Calculated properties

formula	symmetry	system	functional	calculated band gap Eg [eV]	experiment
La7AsBr12	R-3, #148	-	HSE06 hybrid DFT	0.00	-
V2Ta3Nb2C7	R3m, #160	-	GGA-PBEsol	0.00	-
Sn2Ge5C	Pm, #6	-	HSE06 hybrid DFT	0.00	-
Li5PSe	P4/mmm, #123	on the lattice of Li5PS	r²SCAN0	3.10	-
Na2YAcSe4	P2/m, #10	-	HSE06 hybrid DFT	2.84	-
copper antimony ditelluride (CuSbTe2)	Pnma, #62	-	HSE06 hybrid DFT	0.76	-
Ti3C2O2	R-3m, #166	-	r2SCAN meta-GGA	0.00	-
Ba(VO)2(AsO4)2	Cc, #9	-	HSE06 hybrid DFT	3.83	-
TiN2O6F2	P-3, #147	-	HSE06+D3	4.38	-
NaSnSb	P63mc, #186	on the lattice of NaGeSb	GGA-PBEsol	0.00	-
RbKPtP2	Cmcm	-	HSE06 hybrid DFT	1.24	-
TiPd2Ag4	C2/m, #12	+1% uniaxial strain along [010]	r2SCAN meta-GGA	0.00	-
Pt6AgSn	P4/mmm, #123	-	r2SCAN meta-GGA	0.00	-
MgFe2Rh3	P4/mmm	-	r2SCAN meta-GGA	0.00	-
GaAl2P2Sb	I-4m2, #119	-	DD-RSH-CAM	1.65	-
InAlN2	P3m1, #156	-	HSE06 hybrid DFT	2.09	Al0.5In0.5N (alloy, wurtzite, P63mc): optical gap 2.56 eV (film, sputtered on sapphire, degenerate n-type 10^20-10^21 cm-3, Burstein-Moss shifted)
Ni5Al6	Immm, #71	-	HSE12s	0.00	-
PtRh2Te6	P-31m, #162	-	HSE06 hybrid DFT	0.00	-
WMoSSe3	P21/m, #11	-	HSE06@PBE	1.32	-
RhCuAl2	Cmme	-	r2SCAN meta-GGA	0.00	-
Rb3Ag3MgCl8	R-3m, #166	-	r²SCAN+rVV10	3.27	-
weberite-type Na2NiCrF7	-	-	HSE06 hybrid DFT	5.41	-
L12 FePd3(311) slab	-	3.5 Å film	HSE06 hybrid DFT	0.00	bulk FePd3 (Pm-3m): band gap 0 eV (a metal, no gap)
Cd2Ge2AsP3	C2, #5	-2% uniaxial strain along [100]	DD-r²SCANH	1.37	-